First-principles data

| crystal | symmetry | case | theory | remark | result | experiment |
|---|---|---|---|---|---|---|
| CaMgP2O7 | P-1 | - | DFT-r2SCAN | - | modulus of the magnesium nuclear quadrupole coupling e²Qq/h 2.30 MHz; highest zero-field quadrupole resonance frequency of the Mg nuclei 0.662 MHz | - |
| LiSr4B3N6 | Im-3m | fixed LiCa4B3N6 cell | SOGGA11-X | - | computed smallest direct gap 6.479 eV | - |
| Tm2S3 | R-3c | positive charge carriers (holes) | DFT-HSE06 | - | maximum power factor per unit relaxation time (PF/τ) at room temperature 12 ×10¹⁰ W/(m K² s); maximum power factor per unit relaxation time (PF/τ) at 600 K 33 ×10¹⁰ W/(m K² s); maximum power factor per unit relaxation time (PF/τ) at 900 K 47 ×10¹⁰ W/(m K² s) | - |
| BaGeB2S6 | P1 | - | DFT-r2SCAN | - | bulk elastic modulus 48 GPa | - |
| Au(111) in contact with GaN(11−20) | - | - | r²SCAN+rVV10 | - | equilibrium interface separation d_eq 2.15 Å | - |
| LiIrSn4 | I4/mcm | - | DFT-r2SCAN | - | density 8.96 g/cm³; formation energy ΔE_cp relative to the most competing phases -23 meV per atom; cohesive energy of the solid 3.91 eV atom⁻¹; density of states at the Fermi level 0.20 per eV per atom | - |
| HgRh2Se4 | Fd-3m | - | DFT-r2SCAN | - | computed direct band gap 0.50 eV; computed electronic band gap E_g with SOC included 0.32 eV | - |
| FeNi4 | Immm | (100) biaxial strain, ε = +3% | DFT-r2SCAN | without LO-TO splitting | top zone-centre optical mode 248 1/cm | - |
| amorphous titanium niobium oxide (Nb/(Ti+Nb) = 0.11) | - | - | r²SCAN+rVV10 | a learned potential made the glass | ⟨Z*⟩ of Nb 6.67 e; ⟨Z*⟩ of O -2.69 e; ⟨Z*⟩ of Ti 5.36 e | - |
| NbNi2Si3 | P-4m2 | - | DFT-PBEsol | - | bulk elastic modulus 164 GPa | - |
| BiAl2Se4 | P4/nnc | bromine replacing selenium | r²SCAN+rVV10 with HSE06 band edges | - | E_ZPL (hole capture, initial charge 0) 2.16 eV; lattice reorganization energy λ (h⁺ capture, initial q = 0) 0.74 eV; average phonon energy for hole capture in charge state 0 19 meV; S (Huang–Rhys, lower bound) for h⁺ capture at q = 0 38.2; classical activation energy for non-radiative capture of a hole by the defect with charge 0 0.68 eV; photoluminescence peak energy for radiative recombination of a valence-band hole with the defect in charge state 0 1.42 eV | - |
| NaHF2 | R-3m | - | DFT-r2SCAN | without LO-TO splitting | top zone-centre optical mode 1425 1/cm | highest zone-centre phonon = 1500 cm⁻¹ (A2u, HF2 asymmetric stretch, broad band, vibrational and neutron spectroscopy) |